Simulation summary

According to HSE06 + spin-orbit coupling, Al0.3125Ga0.6875P/GaP on Al0.3125Ga0.6875P(001) has an E_c(GaP) - E_c(Al0.3125Ga0.6875P) of 0.157 eV, an E_v(Al0.3125Ga0.6875P) - E_v(GaP) of -0.194 eV, a calculated E_g(Al0.3125Ga0.6875P) of 2.232 eV and a calculated E_g(GaP) of 2.195 eV. At the r2SCAN with HSE06's shift level, (Ta2O5)0.794(Ga2O3)0.075(ZrO2)0.131 glass (remark: a learned potential made the glass) shows a calculated Tauc gap of 4.694 eV and a refractive index at 633 nm of 2.077. According to r2SCAN+U, InPuSn2Cl8 [P-1, no. 2] has a principal EFG component V_zz at the In site of -3.11 ×10²¹ V/m², an indium electric field gradient (EFG) asymmetry parameter of 0.55, an In quadrupolar coupling magnitude of 58.0 MHz, a highest ν_NQR(In) of 9.42 MHz, a principal EFG component V_zz at the Sn site of -15.0 ×10²¹ V/m² and a tin electric field gradient (EFG) asymmetry parameter of 0.27. According to r²SCAN, ThTi2O6 [C2/c, no. 15] has a compression modulus of 175 GPa. At the r²SCAN level, Er3Ag3Ga8 [Immm, no. 71] shows an interband part of Im ε(ω) at a photon energy of 0.5 eV of 51, an interband part of Im ε(ω) at a photon energy of 0.75 eV of 39, an interband part of Im ε(ω) at a photon energy of 1 eV of 38, an interband part of Im ε(ω) at a photon energy of 1.25 eV of 36, an interband part of Im ε(ω) at a photon energy of 1.5 eV of 35 and an interband part of Im ε(ω) at a photon energy of 2 eV of 33. At the r2SCAN, for the best-conducting or the mean polarisation level, BaPd [Cmcm, no. 63] (remark: above a zero of ε1 at 0.29 eV that is too damped to count) shows a ħω_p of the lowest plasmon (most conductive polarisation or polarisation average) of 5.86 eV. At the r²SCAN level, Zr2MoPd [P4/mmm, no. 123] shows a principal EFG component V_zz at the Zr site of 2.82 ×10²¹ V/m², a zirconium electric field gradient (EFG) asymmetry parameter of 0.00, a Zr quadrupolar coupling magnitude of 12.0 MHz, a highest ν_NQR(Zr) of 3.60 MHz, a principal EFG component V_zz at the Mo site of 8.58 ×10²¹ V/m² and a molybdenum electric field gradient (EFG) asymmetry parameter of 0.00. At the PBEsol level, CaP4 [P21/c, no. 14] shows a frequency of the lowest Γ-point optical mode (negative values denote imaginary frequencies) of 71.77 cm⁻¹. At the PBEsol level, BaPb2Te3 [P-3m1, no. 164] (under biaxial strain of +1% in the (0001) plane, other dimensions fixed) shows an electron effective mass of 0.17 mₑ. At the r²SCAN level, Pd2AgTl [P4/mmm] shows a Pd 4d PDOS at E_F (states/eV/Pd atom) of 0.095, an Ag 4d PDOS at E_F (states/eV/Ag atom) of 0.023, a Tl 6s PDOS at E_F (states/eV/Tl atom) of 0.091 and a Tl 6p PDOS at E_F (states/eV/Tl atom) of 0.21. According to a thermal average over PBEsol's bands (fitted to HSE06's, with spin-orbit coupling), rock-salt MgS (carriers: holes) has a m*_h,cond (HSE06 bands) of 1.153 mₑ. At the HSE06 level, a random alloy of Cu0.75Ag0.25AlS2 [I-42d] shows a bandgap calculated with spin–orbit coupling (SOC) of 3.05 eV and a calculated bowing parameter b of the energy gap of 0.56 eV. At the r²SCAN level, ZrTiRh2 [P4/mmm, no. 123] shows a cell volume per atom of 16.1 Å^3/atom. According to strained cells' levels (r2SCAN, without spin-orbit coupling), InGa7As8 [F-43m, no. 216] (temperature: 600, bands: hse06, carriers: holes, doping: 19) has a deformation potential constant for holes of 2.1 eV. At the MS2 level, Mo2Ru3Al [P4/mmm, no. 123] shows a formation energy of -0.18 eV/atom. According to r²SCAN, La4ZrN5 [I4] has a principal EFG component V_zz at the La site of -9.12 ×10²¹ V/m², a lanthanum electric field gradient (EFG) asymmetry parameter of 0.84, a La quadrupolar coupling magnitude of 45.4 MHz, a highest ν_NQR(La) of 9.00 MHz, a principal EFG component V_zz at the Zr site of 11.2 ×10²¹ V/m² and a zirconium electric field gradient (EFG) asymmetry parameter of 0.00.